{"compound": "AgHg2AlS4", "space_group": "I-42m", "method": "r²SCAN", "largest shear thickness coupling k2 [%]": 14.2, "largest clamped film e31f [C/m²]": 0.84, "largest harvesting figure [GPa]": 4.9}
{"compound": "In4SnS8", "space_group": "R3m, rhombohedral", "method": "r²SCAN", "largest shear thickness coupling k2 [%]": 0.6, "largest clamped film e31f [C/m²]": 0.19, "largest harvesting figure [GPa]": 0.32}
{"compound": "Ni2VO3(PO4)", "space_group": "Cm, monoclinic", "method": "r2SCAN+U and HSE06", "largest shear thickness coupling k2 [%]": 6.5, "largest clamped film e31f [C/m²]": 0.91, "largest harvesting figure [GPa]": 6.4}
{"compound": "Ba2Ag2TeSF2", "space_group": "P4mm, tetragonal", "method": "r²SCAN", "largest shear thickness coupling k2 [%]": 0.1, "largest clamped film e31f [C/m²]": 0.07, "largest harvesting figure [GPa]": 0.04}
{"compound": "Al2TeS2", "space_group": "I41md, tetragonal", "method": "r2SCAN+rVV10 and r2SCAN", "largest shear thickness coupling k2 [%]": 1.1, "largest clamped film e31f [C/m²]": 0.17, "largest harvesting figure [GPa]": 0.52}
{"compound": "sillenite Bi12CoO20", "method": "r2SCAN+U and HSE06", "largest shear thickness coupling k2 [%]": 13.7, "largest clamped film e31f [C/m²]": 1.72, "largest harvesting figure [GPa]": 6.9}
{"compound": "huntite-type TmAl3(BO3)4", "method": "r²SCAN", "largest shear thickness coupling k2 [%]": 9.5, "largest clamped film e31f [C/m²]": 1.45, "largest harvesting figure [GPa]": 24.2}
{"compound": "PtSi3P2", "space_group": "P1", "method": "r²SCAN", "largest shear thickness coupling k2 [%]": 0.2, "largest clamped film e31f [C/m²]": 0.20, "largest harvesting figure [GPa]": 0.2}
{"compound": "ZnGaON", "space_group": "Pca21, orthorhombic", "method": "r²SCAN", "largest shear thickness coupling k2 [%]": 5.0, "largest clamped film e31f [C/m²]": 0.92, "largest harvesting figure [GPa]": 8.7}
{"compound": "oxide argyrodite Li6O(PO4)Br", "method": "r²SCAN", "largest shear thickness coupling k2 [%]": 8.6, "largest clamped film e31f [C/m²]": 0.58, "largest harvesting figure [GPa]": 3.9}
{"compound": "MnCrAsO6", "space_group": "P42nm, tetragonal", "method": "r2SCAN+U and HSE06", "largest shear thickness coupling k2 [%]": 0.1, "largest clamped film e31f [C/m²]": 0.20, "largest harvesting figure [GPa]": 0.33}
{"compound": "LaMoO4Br", "space_group": "Pc, monoclinic", "method": "r²SCAN", "largest shear thickness coupling k2 [%]": 8.4, "largest clamped film e31f [C/m²]": 0.75, "largest harvesting figure [GPa]": 4.5}